First-principles data

We ran r2SCAN on CuIrSr2N (P4/mmm, no. 123) and found that its width of hyperbolic range is 0.08 eV and its mean interband ε2 from 800 to 2500 nm is 9.4. When Ta15MnC16 (Im-3m) (u: 5.8, double counting: fixed, bands: pbesol, kelvin: 600) is calculated with PBEsol+DMFT at 600 K with U = 5.8 eV and a fixed double counting, paramagnetic, the paramagnet's gap by DMFT is 0.0 eV, the paramagnet's largest lasting local moment along one axis by DMFT is 2.87 μB and the largest instantaneous local moment along one axis by DMFT is 3.25 μB. We ran MACE-MPA-0 (machine-learned potential) on GaZnNiSr (R3m, no. 160) and found that its lowest optical phonon at the zone centre (negative if imaginary) is 57.85 cm⁻¹. When Ni3Li2AsO8 (R-3, no. 148) is calculated with r²SCAN+U, the mean on site force constant (Li) is 72 N/m, the mean on site force constant (Ni) is 424 N/m, the mean on site force constant (As) is 514 N/m and the mean on site force constant (O) is 248 N/m. We ran r2SCAN on CrMnCo2 (I4/mmm) and found that its field gradient Vzz (Cr) is -2.11 ×10²¹ V/m², its field gradient's asymmetry (Cr) is 0.00, its quadrupole coupling size (Cr) is 7.66 MHz, its highest NQR line (Cr) is 3.83 MHz, its field gradient Vzz (Mn) is -1.97 ×10²¹ V/m² and its field gradient's asymmetry (Mn) is 0.00. When Ag2ZnSnTeS3 (Cm) is calculated with r²SCAN+rVV10 and r²SCAN, the electron Frohlich coupling is 0.242, the electron polaron binding is 7.2 meV, the electron polaron mass is 0.12 m_e, the hole Frohlich coupling is 0.635, the hole polaron binding is 19 meV and the mean longitudinal polar phonon is 30 meV. When NaPbLaBr6 (P3) is calculated with vdW-DF2 (remark: doubtful: it includes the strain energy of another functional's geometry), the formation energy is -1.85 eV per atom. When Bi3Y4Te (I4/mmm, no. 139) is calculated with PBEsol, the volume is 29.8 Å³ per atom. We ran SOGGA11 on Pt7Mn (I4/mmm, no. 139) (under uniaxial strain of +2.25% in the [001] direction, other dimensions fixed) and found that its density of states within about 0.4 eV of the Fermi level is 1.141 states/eV per atom and its largest spin moment on one atom is 3.890 μB. When substitutional vanadium on the Ti site in Ti2O9P2 (P-1, no. 2) (crystallographic site 2i, (x, y, z) = (0.14, 0.38, 0.31)) is calculated with r²SCAN with HSE06 band edges, the zero phonon line (hole capture at charge 0) is 2.80 eV, the relaxation energy (hole capture at charge 0) is 1.15 eV, the mean phonon energy (hole capture at charge 0) is 97 meV, the lower bound on the Huang Rhys factor (hole capture at charge 0) is 11.9 and the emission peak if radiative (hole capture at charge 0) is 1.65 eV. When ScCsGeBr6 (P312, no. 149) is calculated with r²SCAN+rVV10, the hole mass (in the ab plane) is 8.9 m_e and the hole mass (along c) is 42 m_e. When hole-type charge carriers in SnCu2Se2S (Cmc2_1, no. 36) is calculated with r²SCAN with spin–orbit coupling (remark: The undoped crystal's own electrons and holes change the coefficient by 10 μV/K or more up to 10¹⁹ per cm³ at 300 K, up to 10²⁰ at 600 K and up to 10²⁰ at 900 K, and the second set's often at heavier doping and lower temperature too. Those values, of which some even have their sign reversed, hang on the gap, and on giving electrons and holes the same relaxation time. r2SCAN usually makes a gap too narrow. HSE06 gives these bands a gap of 0.43 eV), the Seebeck coefficient at 900 K (doping 1e+18 per cm³) is -68 μV/K, the Seebeck coefficient at 900 K (doping 1e+19 per cm³) is -54 μV/K, the Seebeck coefficient at 900 K (doping 1e+20 per cm³) is 83 μV/K and the Seebeck coefficient at 900 K (doping 1e+21 per cm³) is 160 μV/K. We ran HSE06 on LiMg2RuH7 (P63/mmc) and found that its calculated least direct gap is 4.55 eV and its calculated band gap with spin-orbit coupling is 4.53 eV. When cotunnite-type CaH2 is calculated with MS2, the formation energy is -0.69 eV per atom. When it is measured, the formation enthalpy is -186.2 kJ/mol (298 K). When PtRhMg (Imma, no. 74) is calculated with r2SCAN, the resistivity times mean free path along worst axis is 12.6 ×10⁻¹⁶ Ω m². We ran r²SCAN with spin–orbit coupling on hole-type charge carriers in MgKP (P4/nmm, no. 129) and found that its Seebeck coefficient at 600 K (doping 1e+18 per cm³) is 737 μV/K, its Seebeck coefficient at 600 K (doping 1e+19 per cm³) is 539 μV/K, its Seebeck coefficient at 600 K (doping 1e+20 per cm³) is 342 μV/K and its Seebeck coefficient at 600 K (doping 1e+21 per cm³) is 158 μV/K.